{"formula": "monoclinic C3H5N4NaO6", "sg": "#14", "xc": "r²SCAN+rVV10 shifted to the HSE06 gap", "n_∞": 1.66, "high-frequency dielectric constant": 2.75, "589 nm refractive index": 1.69, "long-wavelength birefringence": 0.324, "optical birefringence at 589 nm": 0.348, "Abbe no.": 35}
{"formula": "turquoise (CuAl6(PO4)4(OH)8·4H2O)", "xc": "r²SCAN+U", "spontaneous magnetization [T]": 0.025}
{"formula": "V(SO4)2", "sg": "C2/m", "case": "at 300 K", "xc": "r²SCAN+U+rVV10", "upper cut-off frequency enclosing 50% of the integrated spectral thermal conductivity κ(ω) [cm⁻¹]": 71, "upper cut-off frequency enclosing 90% of the integrated spectral thermal conductivity κ(ω) [cm⁻¹]": 340}
{"formula": "tetragonal tin monoselenide", "sg": "#87", "case": "+1.6% biaxial strain in (001), no Poisson relaxation", "experiment": "unstrained SnSe (orthorhombic, distorted NaCl, Pnma): hole mass = 0.15 m_e", "xc": "r2SCAN", "directional harmonic mean hole mass ⟨1/m_h*⟩⁻¹ [m₀]": 0.768}